DFT results

Compound & Symmetry & Functional & Result \\
\hline
Pd$_{2}$CuSn & P4/mmm, No. 123 & r2SCAN meta-GGA & unscreened plasma energy of free electrons 6.47 eV; least unscreened plasma energy over polarisations 5.67 eV; lowest plasmon 14.72 eV; plasmonic quality −ε1/ε2 at 633 nm 0.36; sunlight absorbed by an opaque piece 36 %; daylight through a 10 nm film 28 % \\
Y3Ru3Ge2Si & P-62m & r2SCAN meta-GGA & unscreened plasma energy of free electrons 3.04 eV; least unscreened plasma energy over polarisations 1.04 eV; lowest plasmon 17.62 eV; sunlight absorbed by an opaque piece 46 %; daylight through a 10 nm film 30 %; width of hyperbolic range 0.15 eV \\
ordered Au$_{3}$In$_{0.5}$Al$_{0.5}$ & C2/m, No. 12 & r2SCAN meta-GGA & unscreened plasma energy of free electrons 7.44 eV; least unscreened plasma energy over polarisations 6.72 eV; plasmonic quality −ε1/ε2 at 633 nm 1.2; sunlight absorbed by an opaque piece 23 %; daylight through a 10 nm film 32 %; width of hyperbolic range 0.00 eV \\
NbPd$_{14}$Au & P4/mmm, No. 123 & r2SCAN meta-GGA & unscreened plasma energy of free electrons 4.07 eV; least unscreened plasma energy over polarisations 3.49 eV; lowest plasmon 8.15 eV; plasmonic quality −ε1/ε2 at 633 nm 0.56; sunlight absorbed by an opaque piece 29 %; daylight through a 10 nm film 19 % \\
tetragonal Nb$_{5}$Ge$_{3}$ & - & r2SCAN meta-GGA & unscreened plasma energy of free electrons 2.86 eV; lowest plasmon 20.60 eV; sunlight absorbed by an opaque piece 43 %; daylight through a 10 nm film 20 %; width of hyperbolic range 0.00 eV; mean interband ε2 from 800 to 2500 nm 42 \\
La3NiPt2ZnSn2 & Amm2 & r2SCAN meta-GGA & unscreened plasma energy of free electrons 3.02 eV; least unscreened plasma energy over polarisations 2.59 eV; lowest plasmon 13.30 eV; plasmonic quality −ε1/ε2 at 633 nm 0.13; sunlight absorbed by an opaque piece 45 %; daylight through a 10 nm film 29 % \\
CaYIn$_{6}$ & P4/mmm, No. 123 & r2SCAN meta-GGA & unscreened plasma energy of free electrons 6.26 eV; least unscreened plasma energy over polarisations 6.16 eV; lowest plasmon 11.92 eV; plasmonic quality −ε1/ε2 at 633 nm 1.1; sunlight absorbed by an opaque piece 23 %; daylight through a 10 nm film 19 % \\
Y5NiRh4 & P4/mmm & r2SCAN meta-GGA & unscreened plasma energy of free electrons 4.35 eV; least unscreened plasma energy over polarisations 3.98 eV; lowest plasmon 11.37 eV; plasmonic quality −ε1/ε2 at 633 nm 0.48; sunlight absorbed by an opaque piece 40 %; daylight through a 10 nm film 46 % \\
La$_{2}$Ni$_{3}$PdSn$_{4}$ & P-4m2, No. 115 & r2SCAN meta-GGA & unscreened plasma energy of free electrons 4.29 eV; least unscreened plasma energy over polarisations 3.72 eV; lowest plasmon 13.40 eV; plasmonic quality −ε1/ε2 at 633 nm 0.10; sunlight absorbed by an opaque piece 45 %; daylight through a 10 nm film 36 % \\
Fe$_{2}$B$_{7}$ & Pbam, No. 55 & r2SCAN meta-GGA & unscreened plasma energy of free electrons 1.43 eV; least unscreened plasma energy over polarisations 1.00 eV; sunlight absorbed by an opaque piece 51 %; daylight through a 10 nm film 26 %; width of hyperbolic range 0.00 eV; mean interband ε2 from 800 to 2500 nm 28 \\
RhCuZn$_{2}$ & P4/mmm, No. 123 & r2SCAN meta-GGA & unscreened plasma energy of free electrons 5.12 eV; least unscreened plasma energy over polarisations 4.74 eV; lowest plasmon 13.82 eV; sunlight absorbed by an opaque piece 42 %; daylight through a 10 nm film 26 %; width of hyperbolic range 0.00 eV \\
Y$_{3}$Ir$_{2}$PtIn$_{3}$ & P-62m, No. 189 & r2SCAN meta-GGA & unscreened plasma energy of free electrons 3.73 eV; least unscreened plasma energy over polarisations 2.92 eV; lowest plasmon 13.85 eV; plasmonic quality −ε1/ε2 at 633 nm 0.01; sunlight absorbed by an opaque piece 42 %; daylight through a 10 nm film 30 % \\
Y3Ni2Si3 & Cmcm & r2SCAN meta-GGA & unscreened plasma energy of free electrons 2.59 eV; least unscreened plasma energy over polarisations 2.04 eV; lowest plasmon 15.63 eV; sunlight absorbed by an opaque piece 51 %; daylight through a 10 nm film 29 %; width of hyperbolic range 0.00 eV \\
MnPd$_{7}$Sb$_{2}$ & I4/mmm, No. 139 & r2SCAN meta-GGA & unscreened plasma energy of free electrons 5.02 eV; least unscreened plasma energy over polarisations 4.66 eV; plasmonic quality −ε1/ε2 at 633 nm 0.26; sunlight absorbed by an opaque piece 38 %; daylight through a 10 nm film 23 %; width of hyperbolic range 0.00 eV \\
AlGa$_{2}$RuBa & P4/mmm & r2SCAN meta-GGA & unscreened plasma energy of free electrons 2.94 eV; least unscreened plasma energy over polarisations 2.89 eV; lowest plasmon 12.48 eV; sunlight absorbed by an opaque piece 59 %; daylight through a 10 nm film 27 %; width of hyperbolic range 0.00 eV \\
LaMg$_{2}$In$_{2}$ & I4/mmm, No. 139 & r2SCAN meta-GGA & unscreened plasma energy of free electrons 3.52 eV; least unscreened plasma energy over polarisations 2.87 eV; lowest plasmon 11.58 eV; plasmonic quality −ε1/ε2 at 633 nm 0.12; sunlight absorbed by an opaque piece 41 %; daylight through a 10 nm film 24 % \\